Formula & Symmetry & Method & Remark & M$_{tot}$ per f.u. [μB] \\
\hline
CaLa$_2$Ir & R3m & r2SCAN & - & 0.00 \\
Ni2CuIn & Fm-3m & r2SCAN & - & 0.00 \\
chalcopyrite BeSiAs$_2$ & I$\bar{4}$2d & HSE06 & - & 0.00 \\
Sc4Mg & I4/mmm & r2SCAN+rVV10 & the magnetic order is undecided & 2.7 \\
PuIn$_3$ & Pm$\bar{3}$m & LDA & - & 0.00 \\
InCrSe$_3$ & Cmc2$_1$ & r2SCAN+rVV10 & - & 0.00 \\
V$_5$Se$_2$S$_6$ & C2/m & r2SCAN & - & 9.00 \\
Ni$_4$SbB$_3$O$_{10}$ & Cm & r2SCAN & - & 0.00 \\
YRhPd$_4$Au$_2$ & P4/mmm & PBE & - & 0.00 \\
LiAg$_2$Sb & Pmmn & r2SCAN & - & 0.00 \\
Be11PdSe12 & P321 & r2SCAN & - & 0.00 \\
Ti$_2$Rh$_6$B & P4/mmm & r2SCAN & - & 0.00 \\
FePb & Cmmm & r2SCAN+rVV10 & another spin order may be lower & 2.70 \\
PbUNbO$_6$ & P$\bar{3}$1c & r2SCAN+U & - & 1.00 \\
TaVS$_5$ & Pmm2 & LDA & - & 0.31 \\
K$_3$BaCoHf$_4$O$_{12}$ & P3m1 & r2SCAN+rVV10 & - & 0.00 \\
AuCu3-type GdSn$_3$ & - & r2SCAN & - & 0.00 \\
TiTa$_4$S$_{10}$ & R3m & r2SCAN+rVV10 & the magnetic order is undecided & 2.68 \\
InNiO$_3$ & Pnma & BEEF-vdW & - & 0.90 \\
HfAuAl & R3m & r2SCAN & - & 0.00 \\
K$_4$CoZn$_3$F$_{12}$ & Cmmm & r2SCAN & another spin order may be lower & 3.0 \\
DyPtSb & F$\bar{4}$3m & HSE06 & other calculations of this phase find no net moment & 5.00 \\
Na$_5$FeO$_3$ & Ama2 & r2SCAN & - & 0.00 \\
La$_2$InAlTa$_2$O$_{10}$ & C2/c & r2SCAN & - & 0.00 \\